Simulation summary

Within DFT-HSE06, ZrGeF6 (space group Fm-3m) is found to have a theoretical smallest direct gap of 5.87 eV and a theoretical band gap including spin-orbit coupling of 5.84 eV.
Within DFT-HSE06, rhombohedral SrLaAsSe (space group R3m) is found to have a theoretical smallest direct gap of 1.71 eV and a theoretical band gap including spin-orbit coupling of 1.27 eV.
Within DFT-HSE06, orthorhombic Sc3SbO7 (space group Cmcm) is found to have a theoretical smallest direct gap of 5.25 eV, a theoretical band gap including spin-orbit coupling of 5.15 eV and a theoretical spin-orbit-corrected direct band-gap energy of 5.25 eV.
Within DFT-HSE06, monoclinic SrHfGeO5 (space group C2/c) is found to have a theoretical smallest direct gap of 5.49 eV, a ρ of 6.18 g/cc and a formation energy ΔE_cp relative to the most competing phases of -17 meV atom⁻¹.
trigonal Y2H2BrCl3 (space group P3m1) was studied in DFT-HSE06, where its theoretical smallest direct gap equals 5.12 eV and its theoretical band gap including spin-orbit coupling equals 5.05 eV.
Experimentally, Ho2S3 (monoclinic, P21/m) has a band gap of 2.58 eV. rhombohedral holmium sesquisulfide (space group R-3c) was studied in DFT-HSE06 (remark: 4f levels left out), where its theoretical smallest direct gap equals 3.71 eV and its theoretical band gap including spin-orbit coupling equals 3.37 eV.
Within DFT-HSE06, orthorhombic FeAlCrO4 (space group Imma) is found to have a theoretical smallest direct gap of 2.99 eV.
Within DFT-HSE06, monoclinic Ca2SnGeSe4 (space group P2/m) is found to have a theoretical smallest direct gap of 1.47 eV, a theoretical band gap including spin-orbit coupling of 1.44 eV and a theoretical spin-orbit-corrected direct band-gap energy of 1.44 eV.